r²SCAN predicts that monoclinic C4 F2 K1 O2 (No. 13) has a unit cell volume (36 atoms) of 510.5 Å³ and a volume per atom of 14.18 Å³. HSEsol gives monoclinic Br6 Cs2 Er1 In1 (No. 14) a unit cell volume of 776.4 Å³ and a number of formula units Z of 2. LDA gives CaLaCoGa (F-43m) (remark: not the ground state; doubtful) a cell volume V of 335.8 Å³ and a number of atoms in the cell of 16. r2SCANh gives monoclinic Cu1 Li1 P6 Si4 (No. 8) a unit cell volume of 438.0 Å³ and a number of formula units Z of 2. r²SCAN predicts that monoclinic Bi3 K3 S1 Se3 Te2 (No. 8) has a unit cell volume (Z = 2) of 773.6 Å³ and a volume per atom of 32.23 Å³. HSE06 gives monoclinic C2 Cr2 Mo1 Ta1 (No. 6) a unit-cell volume of 67.43 Å³, a number of atoms in the cell of 6 and a volume per atom of 11.24 Å³. r²SCAN gives trigonal Bi3 Ge6 Mo1 O18 (No. 143) a unit-cell volume of 408.0 Å³, a number of atoms in the cell of 28 and a volume per atom of 14.57 Å³. r²SCAN gives hexagonal Pt1 Ru5 (No. 187) a volume of the conventional unit cell (Z = 1) of 82.89 Å³. LDA gives rhombohedral C1 Hf1 N1 Ta1 (No. 160) a cell volume V (hexagonal axes) of 132.6 Å³, a number of formula units Z of 3 and a volume per atom of 11.05 Å³. r²SCAN gives orthorhombic C1 Cr2 N3 Ti2 (No. 35) a conventional cell volume of 149.2 Å³ and a number of atoms in the cell of 16. r²SCAN predicts that rhombohedral Br6 Ca1 Cd1 In1 Na1 (No. 146) has a conventional cell volume (hexagonal axes, 30 atoms) of 961.9 Å³. r2SCAN+rVV10 predicts that cubic As4 Ge3 Tc3 (No. 229) has a volume of the unit cell of 664.4 Å³ and a number of atoms in the cell of 40.